Calculated properties

We ran MACE-MPA-0+D3(BJ) (machine-learned potential) on Ir4Sb4TeS3 [R3] and found that its cell volume V (hexagonal axes) is 696.8 Å³ and its number of atoms in the cell is 36.